First-principles data

amorphous Ti39Al30W25Ta6 by r²SCAN (remark: a learned potential made the glass; some cells are partly ordered) → vibrational entropy S_vib at 300 K 3.64 k_B per atom, zero-point vibrational energy 37.9 meV/atom
melt-quenched amorphous Ge₃₁Te₃₇Se₃₂ by r²SCAN+rVV10 (remark: a learned potential made the glass) → vibrational entropy S_vib at 300 K 5.27 k_B per atom, zero-point vibrational energy 24.1 meV/atom
amorphous Co87Nb13 by r²SCAN (remark: a learned potential made the glass; some cells are partly ordered) → vibrational entropy S_vib at 300 K 3.67 k_B per atom, zero-point vibrational energy 35.3 meV/atom
melt-quenched amorphous 43.9In₂O₃-36GeO₂-20.1ZrO₂ (mol%) by r²SCAN+rVV10 (remark: a learned potential made the glass) → vibrational entropy S_vib at 300 K 2.53 k_B per atom, zero-point vibrational energy 66.3 meV/atom
a-Co₇₃Hf₂₀Zr₇ by r²SCAN (remark: a learned potential made the glass) → vibrational entropy S_vib at 300 K 4.05 k_B per atom, zero-point vibrational energy 31.4 meV/atom
a-Fe₅₈Cr₃₂B₁₀ by r²SCAN (remark: a learned potential made the glass) → vibrational entropy S_vib at 300 K 3.33 k_B per atom, zero-point vibrational energy 41.7 meV/atom
amorphous Si24S76 by r²SCAN+rVV10 (remark: a learned potential made the glass) → vibrational entropy S_vib at 300 K 3.32 k_B per atom, zero-point vibrational energy 52.8 meV/atom
amorphous La74Al20Zr6 oxide by r²SCAN+rVV10 (remark: a learned potential made the glass) → vibrational entropy S_vib at 300 K 2.89 k_B per atom, zero-point vibrational energy 57.3 meV/atom